Simulation summary

With r2SCAN+D3(BJ), we obtain for Sc₂AsPSe₈ (C2) a volume of the unit cell (24 atoms) of 607.4 Å³.
With r²SCAN, we obtain for the indium sulfide In₃S₂ (R3̄m) a volume of the unit cell (hexagonal axes) of 372.5 Å³ and a number of atoms in the cell of 15.
With r²SCAN, we obtain for Sc₂SbTe (P6₃/mmc) a volume of the unit cell (Z = 2) of 204.5 Å³.
Calculations on CdHgSSe (R3m) with GGA-PBEsol yield a volume of the unit cell (hexagonal axes) of 322.2 Å³ and a number of formula units Z of 3.
Calculations on intermetallic RhAg₄Zn₅ (P4/mmm) with r²SCAN yield a volume of the unit cell (Z = 1) of 150.7 Å³.
Calculations on potassium bismuth disulfide (Imma) with MACE-MPA-0+D3(BJ) (machine-learned potential) yield a volume of the unit cell of 817.5 Å³ and a number of formula units Z of 8.
With PET-OMat-S (machine-learned potential), we obtain for AgAlSe2 (Pmn21) a volume of the unit cell of 205.6 Å³, a number of atoms in the cell of 8 and a volume per atom of 25.70 Å³.
Calculations on intermetallic TiAl₂ (Cmcm) with r²SCAN yield a volume of the unit cell of 191.6 Å³ and a number of formula units Z of 4.
Calculations on NaSr2OsO6 (P21/c) with r²SCAN yield a volume of the unit cell (Z = 2) of 268.0 Å³ and a volume per atom of 13.40 Å³.
Calculations on kyawthuite (bismuth antimonate) (C2/c) with r²SCAN yield a volume of the unit cell of 315.4 Å³ and a number of atoms in the cell of 24.
With GGA-PBEsol, we obtain for intermetallic Ti₃Pd (Pm3̄m) a volume of the unit cell (Z = 1) of 63.18 Å³.
Calculations on ordered Cd₀.₂₅Hg₀.₂₅Zn₀.₅Se₀.₅Te₀.₅ (Pmm2) with GGA-PBEsol yield a volume of the unit cell of 225.0 Å³ and a number of atoms in the cell of 8.
With HSE, we obtain for ordered Mg₀.₈Zn₀.₂Se (Cmc2₁) a volume of the unit cell of 1029 Å³, a number of atoms in the cell of 40 and a volume per atom of 25.72 Å³.
With GGA-PBEsol, we obtain for intermetallic LaZr₅Al₄ (P4/mmm) a volume of the unit cell (10 atoms) of 202.0 Å³ and a volume per atom of 20.20 Å³.
Calculations on the molybdenum manganese silicide Mo₂Mn₃Si (R3̄m) with GGA-PBEsol yield a volume of the unit cell (hexagonal axes) of 221.1 Å³ and a number of atoms in the cell of 18.
Calculations on Cr3Co7Ga6 (R-3m) with r²SCAN yield a volume of the unit cell (hexagonal axes) of 563.5 Å³ and a number of formula units Z of 3.
Calculations on VB (Fm-3m) with GGA-PBE yield a volume of the unit cell of 78.43 Å³ and a number of atoms in the cell of 8.
With HSE, we obtain for the hafnium niobium carbide HfNb₂C₂ (Immm) a volume of the unit cell of 137.5 Å³ and a number of atoms in the cell of 10.
With r²SCAN, we obtain for the gallium titanium nitride Ga₂Ti₄N₃ (R3̄m) a volume of the unit cell (hexagonal axes, 27 atoms) of 324.8 Å³ and a volume per atom of 12.03 Å³.
Calculations on HfTiSe4 (C2/m) with rev-vdW-DF2 yield a volume of the unit cell of 278.3 Å³ and a number of atoms in the cell of 12.
With r²SCAN, we obtain for intermetallic YRh₄In₃ (R3̄m) a volume of the unit cell (hexagonal axes) of 412.8 Å³ and a number of atoms in the cell of 24.
Calculations on lanthanum mononitride (R3m) with r2SCAN+rVV10 yield a volume of the unit cell (hexagonal axes, 6 atoms) of 111.4 Å³.
With r2SCAN+rVV10, we obtain for Si₂OS₃ (R3̄) a volume of the unit cell (hexagonal axes, Z = 6) of 751.7 Å³.
With GFN1-xTB (tight binding), we obtain for In₈P₂As₄BiSb (I4̄2m) a volume of the unit cell (32 atoms) of 955.6 Å³.